Simulation summary

| Crystal | Symmetry | Functional | Result |
|---|---|---|---|
| Na2LiBi3ZrS8 | C2/m | HSE06 | conventional cell volume 721.5 Å³; number of atoms in the cell 30 |
| Au$_2$Pt | P$\bar{3}$m1 | HSE12 | unit cell volume (3 atoms) 49.82 Å³ |